Calculated properties

* Al4CeGa2Ir in P4/mmm: SevenNet-l3i5 (machine-learned potential) unit-cell volume 150.4 Å³, number of formula units Z 1
* S2Se2SnTi in P3m1: PBE+D3(BJ) conventional cell volume (6 atoms) 131.6 Å³, volume per atom 21.94 Å³